{"compound": "La4AuTeSe2", "space_group": "P2/m", "method": "r²SCAN+rVV10", "net magnetic moment [μB/formula unit]": 0.29}
{"compound": "PdCoNi2", "space_group": "F-43m", "method": "optB88-vdW", "remark": "another spin order may be lower", "net magnetic moment [μB/formula unit]": 3.35}
{"compound": "NaSrSnNbO6", "space_group": "P21", "method": "r²SCAN+rVV10", "net magnetic moment [μB/formula unit]": 0.00}
{"compound": "CoNi2", "space_group": "P-3m1", "method": "r²SCAN", "net magnetic moment [μB/formula unit]": 3.31}